First-principles data

- Cs2SiF6 (cesium hexafluorosilicate) (space group Fm-3m), (110)-oriented surface, t_film = 12.5 Å: HSE06@PBE surface EA 1.1 eV
- Li5NS (space group I41md): r²SCAN+rVV10 theoretical density 1.81 g/cm3, decomposition energy (negative if stable) 81 meV atom⁻¹, cohesive energy 3.11 eV per atom
- ScAlSi (space group Cmcm): PBE V/N 17 A^3/atom
- AgMnF3 (space group R3m): r²SCAN+U net magnetic moment μ 0.0 μ_B/atom
- MgTi3N (space group Pm-3m): r2SCAN theoretical density 4.14 g/cm3, decomposition energy (negative if stable) 97 meV atom⁻¹, cohesive energy 4.89 eV per atom, density of states at the Fermi energy 0.59 per eV per atom
- RuCoSi (space group F-43m): PET-OMat-S (machine-learned potential) G_VRH 30.77 GPa, polycrystalline Young's modulus (Hill) 86.93 GPa, single-crystal elastic constant C11 205.2 GPa, single-crystal elastic constant C12 146.2 GPa, single-crystal elastic constant C44 31.62 GPa, ν_VRH 0.413
- K2MnI6 (space group P21/c): r²SCAN+U+rVV10 calculated minimum direct band gap 0.10 eV
- KMo3S3 (space group P63/m): HSEsol theoretical density 4.82 g/cm3, decomposition energy (negative if stable) -96 meV atom⁻¹
- TiRh2In (space group Fm-3m): PBEsol (remark: doubtful: the cell is unstable against strain in DFT) single-crystal elastic constant C11 147.2 GPa, single-crystal elastic constant C12 224.3 GPa, single-crystal elastic constant C44 70.89 GPa
- ScAl4CON3 (space group R3m): r2SCAN calculated E_g 1.5 eV
- ordered CuGaSe1.5S0.5 (space group Fmm2): HSE06 net magnetic moment μ 0.0 μ_B/atom
- ZnIn2S4 (zinc indium sulfide) (space group Pc), gap: HSE06, wavelength: 589, thickness: 500: r²SCAN+rVV10 calculated Kane energy E_P of the lowest direct interband transition 2.56 eV
- ZnBe2I4Br2 (space group Ibam): rev-vdW-DF2 formation enthalpy -0.7 eV per atom
- Lu2ZrSb2 (space group Pnma): r²SCAN+rVV10 V/N 26 A^3/atom
- rock-salt calcium sulfide (space group Fm-3m): r²SCAN+rVV10 calculated direct gap E_g,dir 3.598 eV [experiment: smallest direct gap = 5.34 eV (NaCl structure, 2 K, at X)]
- PbTiO3 (lead titanate) (space group P4mm), under an applied pressure of 12 GPa: HSEsol calculated E_g 2.6 eV